| compound | space group | system | theory | result |
|---|---|---|---|---|
| ZrReSeTe3 | P3m1 | - | r²SCAN+rVV10 | theoretical density 7.593 g/cm^3; ⟨dNN⟩ 2.730 Å; cell length a 3.720 Å; lattice constant c 13.49 Å; average of the 6 shortest interatomic distances from the Re site 2.705 Å |
| Y4SbTe3 | Pm-3m, cubic | start: r²SCAN | G0W0 from r²SCAN | inelastic lifetime τ of 2 eV electrons in the G0W0 approximation 3.4 fs; G0W0 electron inelastic scattering length at 2 eV 1.2 nm; inelastic lifetime τ of 2 eV holes in the G0W0 approximation 10.8 fs; inelastic scattering length of holes at 2 eV in the G0W0 approximation 4.4 nm; G0W0 electron inelastic scattering length at 5 eV 0.7 nm |
| YCuSnSe3 | Cmcm | - | r2SCAN meta-GGA | volume per atom 24 Å^3/atom |
| Sc3Zr2In3 | Immm | - | r2SCAN meta-GGA | maximum zone-center phonon frequency without the nonanalytic correction 239 cm^-1; lowest optical phonon frequency 78 cm^-1; RMS phonon frequency 153 cm^-1 |